monoclinic Ni<sub>2</sub>PtTe<sub>6</sub> [C2/m] by r2SCAN+rVV10 => ΔH<sub>f</sub> -0.30 eV/atom
orthorhombic AuCoNa<sub>2</sub>O<sub>4</sub> [Amm2] by r2SCAN+U => ΔH<sub>f</sub> -1.17 eV/atom
tetragonal Mn<sub>5</sub>NbV<sub>4</sub> [P4/mmm] by r2SCAN meta-GGA => ΔH<sub>f</sub> -0.18 eV/atom
tetragonal GaNi<sub>2</sub>Zn [P4/mmm] by r2SCAN meta-GGA => ΔH<sub>f</sub> -0.32 eV/atom
hexagonal HfN<sub>3</sub>VZr [P-6m2] by DFT (PBEsol) => ΔH<sub>f</sub> -1.51 eV/atom
tetragonal ordered Ca<sub>7</sub>Hg<sub>0.5</sub>Zn<sub>0.5</sub>O<sub>8</sub> [P4/mmm] by HSE06 hybrid DFT => ΔH<sub>f</sub> -2.71 eV/atom
rhombohedral C<sub>18</sub>H<sub>48</sub>Ge<sub>4</sub>Si [R3] by r2SCAN+rVV10 => ΔH<sub>f</sub> -0.16 eV/atom
triclinic C<sub>6</sub>H<sub>10</sub>ClNPbS<sub>2</sub> [P-1] by DFT-LDA (remark: doubtful: it includes the strain energy of another functional's geometry) => ΔH<sub>f</sub> -0.28 eV/atom
orthorhombic Ag<sub>2</sub>Te<sub>3</sub>Ti [Cmc2<sub>1</sub>] by r2SCAN+rVV10 (remark: doubtful: it includes the strain energy of another functional's geometry) => ΔH<sub>f</sub> -0.30 eV/atom
trigonal Cs<sub>3</sub>I<sub>9</sub>Sb<sub>2</sub> [P-3m1] by BEEF-vdW => ΔH<sub>f</sub> -0.95 eV/atom
trigonal MoO<sub>6</sub>RbSe [P312] by r2SCAN meta-GGA => ΔH<sub>f</sub> -1.46 eV/atom
trigonal Cr<sub>2</sub>S<sub>3</sub> [P-3] by r2SCAN meta-GGA => ΔH<sub>f</sub> -1.04 eV/atom [measured: Cr2S3 (phase not stated): formation enthalpy = -432.3 kJ/mol (298.15 K)]
CsTlCu2Cl4 [I222] by DFT-LDA (remark: doubtful: it includes the strain energy of another functional's geometry) => ΔH<sub>f</sub> -1.03 eV/atom
orthorhombic GaPtV<sub>6</sub> [Amm2] by r2SCAN meta-GGA => ΔH<sub>f</sub> -0.29 eV/atom
CrNiSi2 [R3] by r2SCAN meta-GGA => ΔH<sub>f</sub> -0.29 eV/atom
monoclinic BS<sub>3</sub>SeV [C2/m] by r2SCAN+rVV10 => ΔH<sub>f</sub> -0.66 eV/atom
tetragonal Cu<sub>2</sub>Li<sub>2</sub>O<sub>3</sub> [I4<sub>1</sub>/amd] by MACE-MPA-0 (machine-learned potential) => ΔH<sub>f</sub> -1.06 eV/atom
orthorhombic Au<sub>6</sub>Pd<sub>5</sub> [Cmmm] by r2SCAN meta-GGA => ΔH<sub>f</sub> -0.01 eV/atom
In2Ti5O12 [C2/m] by r2SCAN meta-GGA => ΔH<sub>f</sub> -2.88 eV/atom
Na2CdAcF8 [Pmmm] by r2SCAN meta-GGA => ΔH<sub>f</sub> -3.05 eV/atom
tetragonal ordered CdS<sub>0.25</sub>Se<sub>0.5</sub>Te<sub>0.25</sub> [I-42m] by r2SCAN+SOC (remark: doubtful: it includes the strain energy of another functional's geometry) => ΔH<sub>f</sub> -0.72 eV/atom
triclinic BiS<sub>4</sub>Te [P1] by r2SCAN+rVV10 => ΔH<sub>f</sub> -0.14 eV/atom
orthorhombic Co<sub>4</sub>Pt<sub>3</sub> [Imm2] by PET-OMat-S (machine-learned potential) => ΔH<sub>f</sub> -0.06 eV/atom
MnNi2 [I41/amd] by r2SCAN meta-GGA => ΔH<sub>f</sub> -0.19 eV/atom